First-principles data

A15 Mo3Sn (Pm-3n) (elements: metals) was studied in GGA-PBEsol, where its E_form of the lowest-energy stoichiometric antisite pair equals 2.50 eV.
Within r²SCAN, CuPt2S4 (P2/m, No. 10) is found to have an E_form of the lowest-energy stoichiometric antisite pair of 1.48 eV.
Within r²SCAN, C15b HfNi5 is found to have an E_form of the lowest-energy stoichiometric antisite pair of 2.02 eV.
Within r²SCAN, Ti2ZnN (Cmcm) is found to have an E_form of the lowest-energy stoichiometric antisite pair of 3.36 eV.
Within r²SCAN, Mo3Zn2N (P4132, No. 213) is found to have an E_form of the lowest-energy stoichiometric antisite pair of 0.96 eV.
Within r2SCAN+rVV10, Sb2TeSe3 (P21/m, No. 11) (elements: metals) is found to have an E_form of the lowest-energy stoichiometric antisite pair of 0.80 eV.
Within r²SCAN, half-Heusler TiPtSn (elements: metals) is found to have an E_form of the lowest-energy stoichiometric antisite pair of 2.86 eV.